Calculated properties

Within DFT (PBEsol), the lithium vanadium selenide Li2VSe2 (No. 42) (remark: another spin order may be lower) is found to have a total moment μ_tot of 2.99 μB per formula unit.
Be2B6N7 (R-3m) was studied in DFT (r2SCAN), where its magnetic moment equals 0.00 μB per formula unit.
Within r2SCAN+rVV10, Cs3Zn4Sb5O18 (No. 155) is found to have a magnetic moment of 0.00 μB per formula unit.
BaRh2AsP (No. 129) was studied in DFT (r2SCAN), where its total moment μ_tot equals 0.00 μB per formula unit.
Within r2SCAN+rVV10, the mercury cadmium selenide HgCdSe2 (No. 115) is found to have a total spin moment of 0.00 μB per formula unit.
Within DFT (r2SCAN), Cs6LaSc(AsO4)4 (P2/m) is found to have a magnetic moment per formula unit of 0.00 μB.
Within r2SCAN+U, the iron vanadium oxide FeVO3 (No. 14) is found to have a net magnetic moment of 0.00 μB per formula unit.
Within r2SCAN+U, the nickel vanadium oxide NiV2O6 (No. 12) (remark: the magnetic order is undecided) is found to have a total spin moment of 0.00 μB per formula unit.